[r2SCAN] PdGa in Pm-3m: cell volume V = 29.15 Å³, number of atoms in the cell = 2
[r2SCAN] Hf2Ga in #194: volume of the conventional unit cell (6 atoms) = 115.2 Å³, volume per atom = 19.20 Å³
[PET-OMat-S (machine-learned potential)] Rb3TaSeTe3 in R3m: conventional cell volume (hexagonal axes) = 1052 Å³, number of atoms in the cell = 24
[PET-OMAD-S (machine-learned potential)] K3TaS2Se2 in Fmm2: unit cell volume = 964.2 Å³, number of formula units Z = 4